Compound; Space group; Theory; Result
Hf6Al3CN2; C2/m, #12; DFT (r2SCAN); cell volume V (24 atoms) 382.2 Å³
LaPtNiAl; R3m, #160; hybrid DFT (HSE06); "cell volume V (hexagonal axes) 237.0 Å³; number of formula units Z 3; volume per atom 19.75 Å³"
LiSi2N3; Cmc21, #36; optB88-vdW; cell volume V (24 atoms) 239.5 Å³
Ba3Lu4O9; R3, #146; DFT (r2SCAN); cell volume V (hexagonal axes, Z = 3) 775.0 Å³
HfCuNi3Zn; R3m, #160; hybrid DFT (HSE06); "cell volume V (hexagonal axes) 231.5 Å³; number of formula units Z 3"
ScInGa2O6; Imm2; DFT-PBEsol; "cell volume V 451.0 Å³; number of atoms in the cell 40"
NbRu2; I4/mmm, #139; DFT-PBEsol; "cell volume V 89.17 Å³; number of atoms in the cell 6"
CsF; P63/mmc, #194; DFT-PBEsol; "cell volume V 127.2 Å³; number of atoms in the cell 4; volume per atom 31.80 Å³"
Sr3Mo2O7; C2/c, #15; r2SCAN+U; "cell volume V 663.4 Å³; number of atoms in the cell 48"
Nd2O3; P-3m1, #164; DFT-PBEsol; "cell volume V (Z = 1) 72.73 Å³; volume per atom 14.55 Å³"
KPO3; Pbcm, #57; r2SCAN+rVV10; "cell volume V (Z = 4) 270.4 Å³; volume per atom 13.52 Å³"
Fe3Ge; Fm-3m, #225; DFT (r2SCAN); "cell volume V (16 atoms) 190.4 Å³; volume per atom 11.90 Å³"
CsKS; P42/mmc, #131; MACE-MPA-0 (machine-learned potential); "cell volume V 247.2 Å³; number of formula units Z 2"
BiNbSe4; P-6m2; PBE+D3(BJ); "cell volume V 143.6 Å³; number of formula units Z 1"
InBAs2; P3m1, #156; DFT-PBEsol; cell volume V (Z = 2) 161.9 Å³
GaAl2Br9; P-3m1; PET-MAD-S 1.6 (machine-learned potential); "cell volume V 385.5 Å³; number of formula units Z 1; volume per atom 32.13 Å³"
Ca3Cu2Zn2P4; P-3m1, #164; r2SCAN+rVV10; cell volume V (Z = 1) 202.5 Å³
double perovskite Ca2LaTaO6; -; MACE-MPA-0+D3(BJ) (machine-learned potential); cell volume V (20 atoms) 280.3 Å³
BaLa2PtO5; P4/mbm, #127; DFT (r2SCAN); "cell volume V (18 atoms) 283.7 Å³; volume per atom 15.76 Å³"
YbY2O4Cl; P4/mmm; DFT (r2SCAN); "cell volume V (8 atoms) 131.9 Å³; volume per atom 16.49 Å³"
CaF; P4/nmm; DFT (r2SCAN); cell volume V (4 atoms) 86.28 Å³
Na2ZnSnSTe3; Cm, #8; HISS; "cell volume V 521.4 Å³; number of formula units Z 2"
Al5In3P3As2Sb3; Pm, #6; DFT (r2SCAN); "cell volume V 418.3 Å³; number of atoms in the cell 16"
ScGaN2; P3m1; PET-OMat-S+D3(BJ) (machine-learned potential); "cell volume V 51.70 Å³; number of atoms in the cell 4"
BaAgTeF; P4/nmm, #129; DFT-PBEsol; cell volume V (8 atoms) 190.5 Å³
Al2Ga4P5As; P1, #1; hybrid DFT (HSE06); "cell volume V (12 atoms) 250.1 Å³; volume per atom 20.84 Å³"
Pd2AuZn3; P4/mmm, #123; vdW-DF3-opt1; cell volume V (Z = 1) 86.14 Å³
Ga35BSe36; P3m1; HSE06+D3; "cell volume V 1685 Å³; number of formula units Z 1"
ScTl3C3; P63/mmc, #194; r2SCAN+rVV10; "cell volume V 235.1 Å³; number of formula units Z 2"
Dy6TeO12; R-3, #148; DFT (r2SCAN); "cell volume V (hexagonal axes, Z = 3) 770.6 Å³; volume per atom 13.52 Å³"
CsK4CuBi2; R-3m, #166; DFT (r2SCAN); "cell volume V (hexagonal axes) 940.6 Å³; number of formula units Z 3; volume per atom 39.19 Å³"
rock-salt LaN; Fm-3m, #225; optB88-vdW; cell volume V (Z = 4) 148.9 Å³